DFT results

1. Fe(N2H5)2(SO4)2 (space group P-1, #2): DFT-HSE06 theoretical band gap 4.22 eV
2. chalcopyrite AgGaS2, S_Ga: DFT-HSE06 emission width at 300 K (electron capture at charge 0) 0.34 eV